Task: estimate the revPBE+D3 result for Fe2P (space group P-62m).
Answer: unit cell volume (Z = 3) 95.58 Å³

Task: estimate the HSE12s result for LaPdNiZn intermetallic (space group R3m).
Answer: unit cell volume (hexagonal axes) 234.0 Å³ and number of formula units Z 3

Task: estimate the PET-OMAD-S (machine-learned potential) result for GaSc2N3 (space group P3m1).
Answer: volume of the unit cell (12 atoms) 157.2 Å³

Q: What does PET-OMAD-S (machine-learned potential) give for strontium digallide (space group P63/mmc)?
A: The volume of the unit cell is 139.3 Å³ and the number of formula units Z is 2.